DFT results

Q: What does LDA give for TiTaGe$_{2}$Si$_{2}$ [F222, #22]?
A: The conventional cell volume is 348.8 Å³ and the number of formula units Z is 4.

Task: estimate the r²SCAN+rVV10+SOC result for AlIn$_{2}$GaP$_{3}$Sb [Pm, #6].
Answer: conventional cell volume (8 atoms) 198.5 Å³

Q: What does MACE-MPA-0+D3(BJ) (machine-learned potential) give for CdZn$_{2}$Ga$_{2}$O$_{6}$ [R3m, #160]?
A: The conventional cell volume (hexagonal axes) is 396.9 Å³, the number of atoms in the cell is 33 and the volume per atom is 12.03 Å³.

Q: What does PBEsol give for Ta$_{2}$V$_{4}$FeIr [Pm, #6]?
A: The conventional cell volume is 111.7 Å³, the number of formula units Z is 1 and the volume per atom is 13.96 Å³.

Task: estimate the BLYP result for MgRhZn [P$\bar{6}$2m, #189].
Answer: conventional cell volume 154.0 Å³ and number of atoms in the cell 9

Q: What does MACE-MPA-0 (machine-learned potential) give for EuAuZn2Ge [Fmm2]?
A: The conventional cell volume (Z = 4) is 412.3 Å³ and the volume per atom is 20.61 Å³.

Q: What does r2SCAN give for CsLiFe$_{2}$O$_{4}$ [Pma2, #28]?
A: The conventional cell volume is 249.0 Å³, the number of atoms in the cell is 16 and the volume per atom is 15.56 Å³.

Q: What does r2SCAN give for TiCuPd [P6/mmm]?
A: The conventional cell volume is 173.2 Å³, the number of atoms in the cell is 12 and the volume per atom is 14.43 Å³.

Q: What does r2SCAN give for Nb$_{4}$SbSe$_{8}$ [F$\bar{4}$3m, #216]?
A: The conventional cell volume is 1227 Å³, the number of formula units Z is 4 and the volume per atom is 23.59 Å³.

Task: estimate the Stillinger-Weber (force field) result for Cd$_{3}$Zn$_{3}$S$_{2}$Te$_{2}$Se$_{2}$ [Pm, #6].
Answer: conventional cell volume 312.1 Å³ and number of atoms in the cell 12

Q: What does WC give for zinc-blende ZnSe?
A: The conventional cell volume is 184.2 Å³ and the number of atoms in the cell is 8.

Q: What does MS2 give for AuMn [Pm-3m] (remark: not the ground state)?
A: The conventional cell volume is 32.44 Å³ and the number of atoms in the cell is 2.

Task: estimate the HSEsol result for Ag$_{2}$TeO$_{3}$ [P2$_{1}$/c, #14].
Answer: conventional cell volume 359.0 Å³, number of atoms in the cell 24 and volume per atom 14.96 Å³

Q: What does r²SCAN+U+rVV10 give for Mn$_{2}$Sb$_{3}$O$_{6}$Cl [P2/c, #13]?
A: The conventional cell volume is 799.2 Å³ and the number of formula units Z is 4.

Q: What does PBEsol give for In$_{5}$P$_{2}$AsBi$_{2}$ [R3m, #160]?
A: The conventional cell volume (hexagonal axes, Z = 3) is 918.0 Å³.

Task: estimate the r2SCAN result for LaGaAl [C2/m].
Answer: conventional cell volume 280.4 Å³, number of formula units Z 4 and volume per atom 23.36 Å³

Task: estimate the MACE-MPA-0 (machine-learned potential) result for CaPtAu$_{2}$ [P4/mmm, #123].
Answer: conventional cell volume 75.30 Å³, number of atoms in the cell 4 and volume per atom 18.83 Å³

Task: estimate the r2SCAN result for L12 FePd$_{3}$.
Answer: conventional cell volume 57.52 Å³ and number of atoms in the cell 4

Q: What does r2SCAN give for Sn$_{2}$ZrO$_{4}$ [P4$_{2}$/mbc, #135]?
A: The conventional cell volume is 488.3 Å³ and the number of formula units Z is 4.

Q: What does SCAN give for AlOCl [Pmmn, #59]?
A: The conventional cell volume is 90.54 Å³ and the number of atoms in the cell is 6.

Task: estimate the LDA result for Hf2TiS3Se3 [P3m1].
Answer: conventional cell volume (Z = 1) 188.3 Å³

Task: estimate the BEEF-vdW result for goslarite (ZnSO$_{4}$·7H$_{2}$O).
Answer: conventional cell volume (108 atoms) 1026 Å³

Task: estimate the LDA result for Ba2SrCdTe4 [P2/m].
Answer: conventional cell volume 285.0 Å³ and number of atoms in the cell 8

Q: What does PBEsol give for Mn$_{2}$SiO$_{4}$ [Pnma, #62]?
A: The conventional cell volume (28 atoms) is 316.1 Å³.

Task: estimate the PBE result for Si$_{3}$(BO$_{3}$)$_{4}$ [P$\bar{4}$3m, #215].
Answer: conventional cell volume (19 atoms) 354.5 Å³

Task: estimate the MACE-MPA-0 (machine-learned potential) result for In$_{3}$PTe$_{2}$ [I4/mmm, #139] (remark: doubtful: it relaxed to a cell whose proportions differ from the given one's by over 8%).
Answer: conventional cell volume (12 atoms) 337.9 Å³

Q: What does PET-OMat-S (machine-learned potential) give for Ru$_{3}$CoNi$_{4}$ [P4/mmm, #123]?
A: The conventional cell volume is 96.04 Å³ and the number of atoms in the cell is 8.

Task: estimate the PET-OMat-S (machine-learned potential) result for Magnéli phase V$_{5}$O$_{9}$.
Answer: conventional cell volume (Z = 2) 299.2 Å³

Task: estimate the bond-order (force field) result for ordered CdSe$_{0.5}$Te$_{0.5}$ [P3m1, #156].
Answer: conventional cell volume 122.7 Å³ and number of atoms in the cell 4

Task: estimate the r²SCAN+rVV10 result for K2EuSiSe5 [P21/c].
Answer: conventional cell volume 1002 Å³ and number of atoms in the cell 36

Task: estimate the PBE result for VW$_{3}$ [Cmmm, #65].
Answer: conventional cell volume (8 atoms) 124.3 Å³

Q: What does r2SCAN give for BaSrP2O7 [Pnma]?
A: The conventional cell volume (Z = 4) is 682.0 Å³.